First-principles data

| compound | symmetry | case | method | result |
|---|---|---|---|---|
| FePd₂Cu | P4/mmm, No. 123 | [001] axis strained uniaxially by +1.5% | EAM (force field) | lowest ω_opt(Γ) (< 0 if imaginary) 97.62 cm^-1 |
| In₄BiSb₃ | I4mm, No. 107 | - | HSE06+D3(BJ) | lowest ω_opt(Γ) (< 0 if imaginary) 38.75 cm^-1 |
| Ba2SrCaO4 | P2/m | - | r²SCAN+D3(BJ) | lowest ω_opt(Γ) (< 0 if imaginary) 66.15 cm^-1; average high-frequency dielectric constant 3.797; orientationally averaged refractive index in the long-wavelength limit 1.948 |
| NbMo₂ | Cmcm, No. 63 | under an applied pressure of 2 GPa | r²SCAN | lowest ω_opt(Γ) (< 0 if imaginary) 142.0 cm^-1 |